With DFT-PBEsol, we obtain for Be2 Cd1 Hg1 Te4 [I-42m, No. 121] a unit cell volume of 444.1 Å³ and a number of formula units Z of 2.
Calculations on Au1 In1 Ni2 Sb1 [P3m1, No. 156] with r2SCAN+rVV10 yield a unit cell volume (Z = 1) of 83.75 Å³.
With DFT-PBEsol, we obtain for Br6 Cs1 K1 W1 [F-43m, No. 216] a unit cell volume of 1123 Å³ and a number of formula units Z of 4.
With CHGNet 0.3.0 (machine-learned potential), we obtain for cubic ferrosoferric oxide a unit cell volume of 621.3 Å³ and a number of atoms in the cell of 56.
Calculations on Ca1 Os1 Pt1 Si2 [I-4m2, No. 119] with DFT-r2SCAN yield a unit cell volume (10 atoms) of 169.2 Å³.
Calculations on S1 Se5 Zr3 [Cm, No. 8] with r2SCAN+D3(BJ) yield a unit cell volume of 452.0 Å³ and a number of formula units Z of 2.
With SevenNet-0 (machine-learned potential), we obtain for Al8 Ti3 W1 [Amm2, No. 38] a unit cell volume of 378.2 Å³ and a number of formula units Z of 2.
Calculations on Fe1 Ga3 O6 [P-1, No. 2] with r2SCAN+U yield a unit cell volume (20 atoms) of 213.4 Å³.
Calculations on Ge6 Mo1 W1 Zr8 [I-42m, No. 121] with DFT-HSE06 yield a unit cell volume of 585.4 Å³, a number of atoms in the cell of 32 and a volume per atom of 18.29 Å³.
With r2SCAN+rVV10, we obtain for Be1 Br3 Cu1 [Pmna, No. 53] a unit cell volume of 986.4 Å³ and a number of atoms in the cell of 40.
With DFT-HSE06, we obtain for Ga7 O48 Sc23 Sn2 [P1, No. 1] a unit cell volume (Z = 1) of 924.8 Å³ and a volume per atom of 11.56 Å³.
Calculations on In2Ge2O7 [Fd-3m] with DFT-HSE06 yield a unit cell volume (Z = 8) of 917.8 Å³ and a volume per atom of 10.43 Å³.
Calculations on F9 K3 Li2 V1 [Amm2, No. 38] with PBE+U yield a unit cell volume (30 atoms) of 452.1 Å³ and a volume per atom of 15.07 Å³.
With DFT (LDA), we obtain for Ge3 S2 Se2 Sn1 [R3m, No. 160] a unit cell volume (hexagonal axes) of 509.9 Å³ and a number of atoms in the cell of 24.
With PET-OMat-S (machine-learned potential), we obtain for Ti2FeIr2CuGa2 [I222] a unit cell volume (Z = 4) of 445.2 Å³ and a volume per atom of 13.91 Å³.
Calculations on C6 Ca1 [R-3m, No. 166] with DFT-r2SCAN yield a unit cell volume (hexagonal axes) of 216.7 Å³ and a number of formula units Z of 3.